First-principles data

rev-vdW-DF2 run on monoclinic Br2 I2 Pd1 (P2/c, #13) finished: mass density = 5.79 g/cm³
r²SCAN+rVV10 with independent particles and HSE06's gap run on Rb2SnO2 (P212121) finished: high-frequency dielectric constant ε∞ in the independent-particle approximation = 3.68, Abbe's number = 10.2, spread in the absorption edge across light polarizations = 0.24 eV, photovoltaic efficiency limit for an absorber thickness of 500 nm = 3.6 %, abs. coeff. (589 nm) = 0.00 per μm
r2SCAN run on hexagonal N2 Ta3 (P63/mcm, #193) finished: mass density = 15.10 g/cm³, energy relative to the most stable decomposition products = 284 meV atom⁻¹, cohesive energy = 7.57 eV/atom, total density of states (TDOS) at EF = 0.43 per eV per atom
r2SCAN run on hexagonal Mn1 Pt1 Zn1 (P63/mmc, #194) finished: cell volume per atom = 15 Å^3/atom
G0W0@r²SCAN run on trigonal Ca1 Mg2 P2 (P-3m1, #164), start: r²SCAN finished: minimum direct G0W0 band gap (r2SCAN starting point) = 3.65 eV, energy difference between the lowest direct and fundamental quasiparticle gaps (G₀W₀, r²SCAN starting point) = 1.03 eV
r2SCAN run on 2H-YCuO2 finished: mass density = 5.00 g/cm³, energy relative to the most stable decomposition products = 18 meV atom⁻¹, cohesive energy = 6.02 eV/atom
PBEsol run on orthorhombic Cd1 Se1 Te1 Zn1 (Pmm2, #25) finished: Voigt–Reuss–Hill shear modulus = 18.97 GPa, Young's modulus (Voigt–Reuss–Hill average) = 50.63 GPa, Hill-averaged Poisson ratio = 0.335, speed of sound (longitudinal, polycrystalline) = 3.659 km s⁻¹, aggregate shear-wave velocity VS = 1.825 km s⁻¹
PET-OMat-S (machine-learned potential) run on tetragonal Co1 Ru1 Si2 (P4/mmm, #123) finished: min. optical phonon freq. at Γ (imag. as negative) = 120.2 cm^-1
PBEsol on HSE06 bands+SOC run on tetragonal B2 N1 P1 (I-42d, #122), under biaxial strain of +0.5% in the (110) plane (remark: doubtful) finished: orientation-averaged mobility of holes at 300 K = 102.3 cm²/(V s)
PET-MAD-S 1.6+D3(BJ) (machine-learned potential) run on Sb1 Sc1 Te3, atomically thin sheet, two monolayers stacked with a 180° twist, tellurium above deeper-lying tellurium finished: bilayer binding energy = 0.388 J/m²
r2SCAN run on orthorhombic B6 Ca1 Fe2 (Immm, #71) finished: bulk elastic modulus = 204 GPa
PBE+U run on tetragonal Fe1 O6 Ra2 Ta1 (P4/mmm, #123) finished: theoretical Eg = 1.0 eV